Calculated properties

Calculations on Ag2HgI4 in I-4, No. 82 with GGA-PBEsol yield a unit cell volume of 502.1 Å³ and a number of atoms in the cell of 14.